{"compound": "TmMg₃Au₂", "space_group": "Pmc2₁, #26", "method": "DFT (r2SCAN)", "bandwidth of hyperbolic dispersion [eV]": 0.00, "C*": 0.3, "CIELAB L*": 86, "CIE a*": 0.00, "color coordinate b*": 0.0, "minimum principal-axis plasma energy ħω_p,min [eV]": 3.62}